Simulation summary

monoclinic BeCuGaSe3 (space group #8), calculated at 300 K by r2SCAN => median free path (heat carriers) 160 nm, median speed (heat carriers) 2.5 km/s, median lifetime (heat carriers) 51 ps
orthorhombic AsCaMgSbSr (space group #36) by r²SCAN+rVV10 => electrons per atom (filled shells, Sb 5s) 1.8, band centre from the valence band top (filled shells, Sb 5s) -8.48 eV, electrons per atom (filled shells, Sb 5p) 4.9, band centre from the valence band top (filled shells, Sb 5p) -1.51 eV, electrons per atom (filled shells, As 4s) 1.8, band centre from the valence band top (filled shells, As 4s) -9.94 eV